Simulation summary

r2SCAN+rVV10 with HSE06 band edges predicts that 1L-BiOI in contact with Al(111) (remark: this method failed a lab check: a barrier's change between two contacts, against spectra) has a Schottky barrier to the valence band of 2.426 eV.
DFT-r2SCAN predicts that AlPdSc (Pnma, No. 62) has a modulus of elasticity in shear of 31.1 GPa, an elastic modulus (E) of 85.6 GPa, a Poisson's coefficient ν of 0.38, a crystal density of 5.62 g cm⁻³, a K of 115 GPa and a universal anisotropy index A^U of 2.8.
r2SCAN with HSE06 band edges predicts that a substitutional F impurity at the O site (F_O) in GaLaO5Sr2 (Fmmm, No. 69) (at (0.25, 0.25, 0) on a 8e lattice site) (remark: further charges may be stable) has a transition level ε(+/-) measured from the VBM of 4.12 eV and a transition level ε(+/-) measured down from the CBM of 0.87 eV.
r2SCAN+SOC predicts that C10H16Br2N2O2S (P-1, No. 2) has an energy separation of the spin-split valence bands of 0.00 meV, a spin-splitting parameter α of the valence band of 0.00 eV Å, a conduction-band spin splitting of 0.00 meV and a linear spin-splitting coefficient of the conduction band of 0.00 eV Å.
r2SCAN+rVV10 predicts that an Ag(110)/NaHF2(01-12) junction has a minimum distance across the interface d_min of 2.68 Å and an interface dipole potential step ΔV of 0.567 eV.
DFT-r2SCAN predicts that B7N4P3 (I-4m2) (remark: without LO-TO splitting) has a maximum zone-center phonon frequency (no LO-TO splitting) of 1075 cm-1.
r2SCAN+rVV10 with HSE06 band edges gives a substitutional O impurity at the Sb site (O_Sb) in CdPSbSn (Cc, No. 9) (at the chemical potential limit most favorable to the defect) an E_f(q = +1, EF = E_VBM) of 1.95 eV, an E_f(q = 0, EF = E_VBM) of 2.44 eV and an E_f(q = -1, EF = E_VBM) of 2.69 eV.
r2SCAN+U predicts that CoMnAlO4 (P4122) has a Co 3d orbital occupancy per atom of 7.2, a normalized first moment of the occupied Co 3d projected density of states about the VBM of -3.48 eV, a Mn 3d orbital occupancy per atom of 4.9, a normalized first moment of the occupied Mn 3d projected density of states about the VBM of -4.26 eV, an Al 3p orbital occupancy per atom of 0.6 and a normalized first moment of the occupied Al 3p projected density of states about the VBM of -5.77 eV.
PBEsol+DMFT gives TiAlN2 (I41/amd) a largest persistent d-electron local moment in the paramagnet of 0.139 μB, an instantaneous d-shell moment (maximum over sites) of 1.432 μB and a quasiparticle mass enhancement of 1.239.
DFT-r2SCAN gives CGe3Pb2Zr2 (Pmm2, No. 25) a formation energy from the elements of 0.39 eV/atom.
DFT-r2SCAN gives C3InTi4 (P6_3/mmc, No. 194) an unscreened Drude plasma energy of 2.96 eV, a smallest principal Drude plasma energy ħω_p of 1.68 eV, an energy of the lowest plasmon mode of 11.96 eV, an absorptance averaged over the solar spectrum in the opaque limit of 48 %, a visible light transmission (VLT) through a 10 nm film of 23 % and a width of the hyperbolic frequency range of 0.00 eV.
DFT-PBEsol predicts that Ni9InSn2 (P4/mmm) has an a of 3.679 Å, a unit-cell edge length c of 11.03 Å, a crystal density of 9.793 g cm⁻³ and an average nearest-neighbor distance ⟨dNN⟩ of 2.590 Å.
r2SCAN+U shifted to the HSE06 gap predicts that O9P3V (Cc, No. 9) has a direct-transition absorption onset at α = 1 × 10⁴ cm⁻¹ of 3.49 eV, a theoretical absorption onset energy minus bandgap of 0.08 eV, a direct-transition absorption onset at α = 10 × 10⁴ cm⁻¹ of 5.73 eV, a direct contribution to the absorption coefficient at 589 nm of 0.00 per μm and a limiting efficiency of a 0.5-micrometre-thick solar cell based on the direct absorption spectrum of 1.0 %.
DFT-r2SCAN predicts that Ag6Zn4Al (Cmcm) has a formation energy from the elements of 0.01 eV/atom.
DFT-r2SCAN predicts that AsCu3S3Se (Cm, No. 8) has a Cu root mean square displacement (1D RMSD) at 0 K of 0.053 Å, an As root mean square displacement (1D RMSD) at 0 K of 0.041 Å, a Se root mean square displacement (1D RMSD) at 0 K of 0.043 Å and a S root mean square displacement (1D RMSD) at 0 K of 0.051 Å.
r2SCAN+rVV10 predicts that Ag2CdS3SeSn (Cm, No. 8) has a static k value of 10.4.
DFT-r2SCAN predicts that AlB4Y (Cmmm, No. 65) has a Vzz at the Y nucleus of -1.07 ×10²¹ V/m², an asymmetry parameter η of the Y EFG tensor of 0.38, a Vzz at the Al nucleus of 0.83 ×10²¹ V/m², an asymmetry parameter η of the Al EFG tensor of 0.08, an absolute value of the nuclear quadrupole coupling constant of aluminum of 2.96 MHz and a highest zero-field quadrupole resonance frequency of the Al nuclei of 0.886 MHz.
DFT-r2SCAN predicts that AgF6Li2 (P4_2/mnm, No. 136) has an Ag 4d orbital occupancy per atom of 8.6, a normalized first moment of the occupied Ag 4d projected density of states about the VBM of -4.89 eV, a F 2p orbital occupancy per atom of 5.6 and a normalized first moment of the occupied F 2p projected density of states about the VBM of -2.55 eV.
DFT-r2SCAN gives F7KSc2 (Cmmm, No. 65) a frequency of the strongest IR mode of 478 cm-1, an intensity of the strongest IR band of 1006 km/mol, a total infrared absorption intensity of 3951 km/mol and a maximum polar LO phonon wavenumber of 651 cm-1.
HSE06+SOC predicts that holes in Sr(NO3)2 (Pa-3) (remark: The holes are so heavy that they may hop rather than move in bands, which the calculation assumes) has a peak relaxation-time-normalized power factor at 300 K of 12 ×10¹⁰ W/(m K² s), a peak relaxation-time-normalized power factor at 600 K of 11 ×10¹⁰ W/(m K² s) and a peak relaxation-time-normalized power factor at 900 K of 9.8 ×10¹⁰ W/(m K² s).
DFT-HSE06 gives AlC29NSi29 (Cm, No. 8) a theoretical energy gap of 3.20 eV.
DFT-r2SCAN predicts that CoGa3Mg2 (Cmcm, No. 63) has a mean net atomic charge of Mg from Bader analysis of 1.58 e, a mean net atomic charge of Co from Bader analysis of -0.74 e and a mean net atomic charge of Ga from Bader analysis of -0.81 e.
r2SCAN+rVV10 gives amorphous Sn21.1Zn13.1Ga4.2O61.6 (remark: a learned potential made the glass) a mass per unit volume of 6.224 g cm⁻³, an elastic modulus (E) of 124.245 GPa, an avg. CN of cations of 5.276, a mean bond distance of 2.035 Å and an energy of formation from the elements of -1.739 eV/atom.
HSE12s predicts that AuCaSiZn2 (I4mm, No. 107) (remark: without LO-TO splitting) has a maximum zone-center phonon frequency (no LO-TO splitting) of 332 cm-1.